DFT results

La5InS4 (I4/m, No. 87) by r2SCAN+rVV10 -> energy above hull 74 meV/atom, cohesive energy 5.64 eV/atom, states at Fermi level 0.40 per eV per atom, unenhanced Sommerfeld coefficient 9.5 mJ/(mol K²), density 5.72 g/cm³
Sc2Ru3Si (P63/mmc) by DFT-r2SCAN -> energy above hull 69 meV/atom, cohesive energy 5.89 eV/atom, states at Fermi level 0.65 per eV per atom, unenhanced Sommerfeld coefficient 9.24 mJ/(mol K²), density 7.36 g/cm³